DFT results

[r²SCAN] rhombohedral Zr2IrZn16 (space group #160): states at the Fermi level per eV per atom of its element (Zr 4d) = 0.89, states at the Fermi level per eV per atom of its element (Ir 5d) = 0.43, states at the Fermi level per eV per atom of its element (Zn 3d) = 0.007
[r²SCAN] orthorhombic Sc3SiC (space group #63): states at the Fermi level per eV per atom of its element (Sc 3d) = 0.59, states at the Fermi level per eV per atom of its element (Si 3p) = 0.14, states at the Fermi level per eV per atom of its element (C 2p) = 0.050
[r²SCAN] tetragonal Pd9PtBi2 (space group #123): states at the Fermi level per eV per atom of its element (Pd 4d) = 0.56, states at the Fermi level per eV per atom of its element (Pt 5d) = 1.31, states at the Fermi level per eV per atom of its element (Bi 6s) = 0.067, states at the Fermi level per eV per atom of its element (Bi 6p) = 0.26
[r²SCAN] monoclinic Ca3Pd4In2 (space group #12): states at the Fermi level per eV per atom of its element (Ca 3d) = 0.30, states at the Fermi level per eV per atom of its element (Pd 4d) = 0.19, states at the Fermi level per eV per atom of its element (In 5s) = 0.067, states at the Fermi level per eV per atom of its element (In 5p) = 0.84
[r²SCAN+U] AgCu3Ni4O12 (space group Im-3): states at the Fermi level per eV per atom of its element (Ag 4d) = 1.88, states at the Fermi level per eV per atom of its element (Cu 3d) = 0.12, states at the Fermi level per eV per atom of its element (Ni 3d) = 0.28, states at the Fermi level per eV per atom of its element (O 2p) = 0.76
[r²SCAN] monoclinic Mg8Ir2Ga (space group #12): states at the Fermi level per eV per atom of its element (Ir 5d) = 0.37, states at the Fermi level per eV per atom of its element (Ga 4s) = 0.044, states at the Fermi level per eV per atom of its element (Ga 4p) = 0.49
[r²SCAN] tetragonal Zr3Sb (space group #82): states at the Fermi level per eV per atom of its element (Zr 4d) = 0.69, states at the Fermi level per eV per atom of its element (Sb 5s) = 0.009, states at the Fermi level per eV per atom of its element (Sb 5p) = 0.076
[r²SCAN] tetragonal CaIrGa3 (space group #107): states at the Fermi level per eV per atom of its element (Ca 3d) = 0.34, states at the Fermi level per eV per atom of its element (Ir 5d) = 0.58, states at the Fermi level per eV per atom of its element (Ga 4s) = 0.050, states at the Fermi level per eV per atom of its element (Ga 4p) = 0.37
[r²SCAN+U] MnScIrO6 (space group P-31c): states at the Fermi level per eV per atom of its element (Mn 3d) = 0.34, states at the Fermi level per eV per atom of its element (Sc 3d) = 0.069, states at the Fermi level per eV per atom of its element (Ir 5d) = 0.63, states at the Fermi level per eV per atom of its element (O 2p) = 0.19
[r²SCAN] orthorhombic La2Ge5 (space group #65): states at the Fermi level per eV per atom of its element (La 5d) = 0.30, states at the Fermi level per eV per atom of its element (La 4f) = 0.068, states at the Fermi level per eV per atom of its element (Ge 4s) = 0.030, states at the Fermi level per eV per atom of its element (Ge 4p) = 0.22
[r²SCAN] monoclinic MgGa2Al2 (space group #15): states at the Fermi level per eV per atom of its element (Ga 4s) = 0.11, states at the Fermi level per eV per atom of its element (Ga 4p) = 0.29, states at the Fermi level per eV per atom of its element (Al 3p) = 0.26
[r²SCAN] tetragonal CaPt2Si2 (space group #139): states at the Fermi level per eV per atom of its element (Ca 3d) = 0.36, states at the Fermi level per eV per atom of its element (Pt 5d) = 0.22, states at the Fermi level per eV per atom of its element (Si 3p) = 0.35
[r²SCAN] monoclinic Ba2CaIr3O12 (space group #12): states at the Fermi level per eV per atom of its element (Ba 5d) = 0.038, states at the Fermi level per eV per atom of its element (Ca 3d) = 0.025, states at the Fermi level per eV per atom of its element (Ir 5d) = 0.54, states at the Fermi level per eV per atom of its element (O 2p) = 0.17
[r²SCAN] BaMg2ZnSi (space group I4mm): states at the Fermi level per eV per atom of its element (Ba 5d) = 0.59, states at the Fermi level per eV per atom of its element (Zn 3d) = 0.005, states at the Fermi level per eV per atom of its element (Si 3p) = 0.31
[r²SCAN] rhombohedral CaCo2Ga (space group #166): states at the Fermi level per eV per atom of its element (Ca 3d) = 0.11, states at the Fermi level per eV per atom of its element (Co 3d) = 0.39, states at the Fermi level per eV per atom of its element (Ga 4s) = 0.026, states at the Fermi level per eV per atom of its element (Ga 4p) = 0.39
[r²SCAN+rVV10] monoclinic La5SbTe5 (space group #12): states at the Fermi level per eV per atom of its element (La 5d) = 0.63, states at the Fermi level per eV per atom of its element (La 4f) = 0.098, states at the Fermi level per eV per atom of its element (Sb 5s) = 0.002, states at the Fermi level per eV per atom of its element (Sb 5p) = 0.067, states at the Fermi level per eV per atom of its element (Te 5s) = 0.001, states at the Fermi level per eV per atom of its element (Te 5p) = 0.050
[r²SCAN] Y3Mg4Pt4 (space group Immm): states at the Fermi level per eV per atom of its element (Y 4d) = 0.77, states at the Fermi level per eV per atom of its element (Pt 5d) = 0.13
[r²SCAN] tetragonal Rh2TaSn (space group #139): states at the Fermi level per eV per atom of its element (Rh 4d) = 0.69, states at the Fermi level per eV per atom of its element (Ta 5d) = 0.88, states at the Fermi level per eV per atom of its element (Sn 5s) = 0.010, states at the Fermi level per eV per atom of its element (Sn 5p) = 0.29
[r²SCAN] orthorhombic Ti3Pt2Si3 (space group #63): states at the Fermi level per eV per atom of its element (Ti 3d) = 1.10, states at the Fermi level per eV per atom of its element (Pt 5d) = 0.22, states at the Fermi level per eV per atom of its element (Si 3p) = 0.13
[r²SCAN] hexagonal Ni2TiGe (space group #194): states at the Fermi level per eV per atom of its element (Ni 3d) = 0.74, states at the Fermi level per eV per atom of its element (Ti 3d) = 1.20, states at the Fermi level per eV per atom of its element (Ge 4s) = 0.012, states at the Fermi level per eV per atom of its element (Ge 4p) = 0.41
[r²SCAN] tetragonal TiRhPdAl (space group #119): states at the Fermi level per eV per atom of its element (Ti 3d) = 0.51, states at the Fermi level per eV per atom of its element (Rh 4d) = 0.22, states at the Fermi level per eV per atom of its element (Pd 4d) = 0.18, states at the Fermi level per eV per atom of its element (Al 3p) = 0.19
[r²SCAN] Ti5MoIr6 (space group Immm): states at the Fermi level per eV per atom of its element (Ti 3d) = 0.45, states at the Fermi level per eV per atom of its element (Mo 4d) = 0.61, states at the Fermi level per eV per atom of its element (Ir 5d) = 0.18
[r²SCAN] tetragonal Ti3PdZn2 (space group #99): states at the Fermi level per eV per atom of its element (Ti 3d) = 0.82, states at the Fermi level per eV per atom of its element (Pd 4d) = 0.13, states at the Fermi level per eV per atom of its element (Zn 3d) = 0.011
[r²SCAN] VCr3As4 (space group P2/m): states at the Fermi level per eV per atom of its element (V 3d) = 1.59, states at the Fermi level per eV per atom of its element (Cr 3d) = 0.24, states at the Fermi level per eV per atom of its element (As 4s) = 0.010, states at the Fermi level per eV per atom of its element (As 4p) = 0.15
[r²SCAN] hexagonal ErPtSn (space group #189): states at the Fermi level per eV per atom of its element (Er 5d) = 0.34, states at the Fermi level per eV per atom of its element (Pt 5d) = 0.14, states at the Fermi level per eV per atom of its element (Sn 5s) = 0.026, states at the Fermi level per eV per atom of its element (Sn 5p) = 0.17
[r²SCAN] tetragonal La2Rh3SnGe4 (space group #115): states at the Fermi level per eV per atom of its element (Ge 4p) = 0.26
[r²SCAN] monoclinic Ca8Mg2Au (space group #12): states at the Fermi level per eV per atom of its element (Ca 3d) = 0.94, states at the Fermi level per eV per atom of its element (Au 5d) = 0.037
[r²SCAN] CaZrP (space group P4/nmm): states at the Fermi level per eV per atom of its element (Ca 3d) = 0.12, states at the Fermi level per eV per atom of its element (Zr 4d) = 0.56, states at the Fermi level per eV per atom of its element (P 3p) = 0.025
[r²SCAN] Y2Rh5Zn5 (space group Pmmm): states at the Fermi level per eV per atom of its element (Y 4d) = 0.54, states at the Fermi level per eV per atom of its element (Rh 4d) = 0.69, states at the Fermi level per eV per atom of its element (Zn 3d) = 0.019
[r²SCAN] monoclinic cobalt distannide (space group #12): states at the Fermi level per eV per atom of its element (Co 3d) = 1.07, states at the Fermi level per eV per atom of its element (Sn 5s) = 0.058, states at the Fermi level per eV per atom of its element (Sn 5p) = 0.27
[r²SCAN] orthorhombic Sr5ZnIn2 (space group #55): states at the Fermi level per eV per atom of its element (Sr 4d) = 0.18, states at the Fermi level per eV per atom of its element (Zn 3d) = 0.002, states at the Fermi level per eV per atom of its element (In 5s) = 0.010, states at the Fermi level per eV per atom of its element (In 5p) = 0.31
[r²SCAN] tetragonal YZrAu4Zn2 (space group #123): states at the Fermi level per eV per atom of its element (Y 4d) = 0.89, states at the Fermi level per eV per atom of its element (Zr 4d) = 1.29, states at the Fermi level per eV per atom of its element (Au 5d) = 0.10, states at the Fermi level per eV per atom of its element (Zn 3d) = 0.006